First-principles data

MnNbPdSe4 in Cm by r²SCAN -> cell volume per atom 21.0 Å3/atom
La3AgSnS7 in P63 by r²SCAN -> maximum phonon frequency 400 cm-1, frequency of the uppermost LO branch as q → 0 400 cm-1, mean phonon frequency 177 cm-1, Debye temp. (from avg. phonon frequency) 340 K, widest gap in the phonon density of states 53 cm-1, zero-point vibrational energy 33.0 meV atom⁻¹
tetragonal CuZr4P in P4/mcc, no. 124 by r²SCAN -> plasma frequency along the a axis 2.6 eV, ω_p (E ∥ c) 3.8 eV
trigonal Os2YK3O9 in P-3m1, no. 164 by r²SCAN -> DOS at E_F with SOC 0.26 per eV per atom, spin-orbit-corrected cohesive energy E_coh 5.11 eV per atom